DFT results

With r²SCAN+rVV10, we obtain for GaAgSiSe4 [No. 82] a phonon entropy Sph(50 K) of 42.0 J/(mol K), a phonon entropy Sph(100 K) of 102.2 J/(mol K), a phonon entropy Sph(200 K) of 193.2 J/(mol K), a phonon entropy Sph(298 K) of 254.8 J/(mol K), a phonon entropy Sph(600 K) of 371.7 J/(mol K) and a phonon entropy Sph(1000 K) of 459.9 J/(mol K).